Calculated properties

tetragonal intermetallic BaLa2MgRu (P4/mmm, tetragonal) was studied in r2SCAN meta-GGA, where its electrons outside the atoms per formula unit equals 0.05.

Within DFT (PBEsol), tetragonal intermetallic Ti4Cu3Hg (I4/mmm, tetragonal) is found to have a volume of 14.7 Å³ per atom.

Electrons in Ag3CrO4Cl (P4/nmm) was studied in HSE06 with spin–orbit coupling, where its Seebeck coefficient at 900 K (doping 1e+18 per cm³) equals -766 μV/K, its Seebeck coefficient at 900 K (doping 1e+19 per cm³) equals -568 μV/K, its Seebeck coefficient at 900 K (doping 1e+20 per cm³) equals -370 μV/K and its Seebeck coefficient at 900 K (doping 1e+21 per cm³) equals -181 μV/K.

Within r2SCAN+rVV10, Sn (100) in contact with Li3PO4 (110) (lithiophosphate structure) is found to have a spacing of 2.85 Å.

Rb6SnI8 (R-3) was studied in DD-r2SCANH with spin-orbit coupling, where its excess of the least direct gap over the band gap by DD-r2SCANH equals 0.06 eV.

rhombohedral intermetallic Hf3Pd4 (R-3, rhombohedral) was studied in r2SCAN meta-GGA, where its reflectance (450 nm) equals 38 %, its reflectance (550 nm) equals 43 %, its reflectance (633 nm) equals 51 % and its reflectance (650 nm) equals 52 %.

Within HSE06 hybrid DFT, F on O's site in Ba2HfTiO6 (P4mm) (site 1b at 0.5 0.5 0.96) (remark: further charges may be stable) is found to have a transition level above valence band (+1/0) of 3.42 eV and a transition level below conduction band (+1/0) of 0.64 eV.

Ga3AlN4 (P-43m) was studied in r2SCAN meta-GGA, where its mean Bader basin volume (Ga) equals 9.2 Å³, its mean Bader basin volume (Al) equals 3.9 Å³ and its mean Bader basin volume (N) equals 14.4 Å³.